Computed values

r2SCAN with HSE06 band edges predicts that tin incorporated on the antimony sublattice in orthorhombic ZnSb in Pbca, orthorhombic has a (0/-) level relative to the valence band maximum of 0.00 eV and a (0/-) level's depth below the conduction band minimum of 0.62 eV. DFT (r2SCAN) gives La2AgAu3Si4 in P-4m2 a real part of the dielectric constant at a wavelength of 633 nm of 4.2 and an ε″(633 nm) of 19. TM gives La3RhSe2 in I4/mmm a DOS within ~0.2 eV of E<sub>F</sub> of 0.812 states/eV per atom. r2SCAN+rVV10 predicts that triclinic C<sub>11</sub>H<sub>10</sub>F<sub>3</sub>IN<sub>2</sub>O<sub>3</sub>S in P-1, triclinic has a mean net atomic charge of C from Bader analysis of 0.34 e, a mean net atomic charge of H from Bader analysis of 0.12 e, a mean net atomic charge of O from Bader analysis of -1.40 e, a mean net atomic charge of N from Bader analysis of -1.34 e, a mean net atomic charge of S from Bader analysis of 3.52 e and a mean net atomic charge of I from Bader analysis of 0.47 e. DFT (r2SCAN) predicts that bct Sn in I4/mmm has a density of states at the Fermi level with spin-orbit coupling of 0.51 per eV per atom. DFT-PBEsol gives tetragonal GaNiHf in I4mm, tetragonal a Debye temperature derived from elastic moduli of 300.6 K. hybrid DFT (HSE06) predicts that Al on Hf's site in K2HfH6 in P-62m has a (3+/+) level relative to the valence band maximum of 1.05 eV, a (3+/+) level's depth below the conduction band minimum of 3.83 eV, a (+/-) level relative to the valence band maximum of 3.10 eV and a (+/-) level's depth below the conduction band minimum of 1.78 eV. SevenNet-0+D3(BJ) (machine-learned potential) gives a neutral fluorine interstitial in trigonal RhNaRb<sub>2</sub>Br<sub>6</sub> in P-3m1, trigonal (30-atom supercell, referenced to the pure elements) an E<sub>form</sub> of -1.67 eV. DFT (r2SCAN) gives tetragonal Al<sub>2</sub>MnNb in P4/mmm, tetragonal an imaginary part of the dielectric constant due to interband transitions at 3 eV of 17 and an imaginary part of the dielectric constant due to interband transitions at 5 eV of 9.2. DFT (r2SCAN) gives orthorhombic Ir<sub>5</sub>La<sub>2</sub>P<sub>3</sub> in Ibam, orthorhombic a CIELAB lightness L* of 75, a CIELAB a* (+ red, − green) of -1, a b* coordinate in CIELAB colour space of 8 and a chroma C* of 8. r2SCAN+U+rVV10 gives lithium manganese tin bromide (Li2MnSnBr6) in R3 a conduction-band effective mass parallel to the ab plane of 2.9 m_0 and an electron m* (∥ c) of 2.9 m_0. hybrid DFT (HSE06) predicts that Sr on Hf's site next to a vacancy of O in HfZrO4 in Pc (an ordered alloy) (remark: shallow levels aren't counted) has a min. stable charge state of -4 e.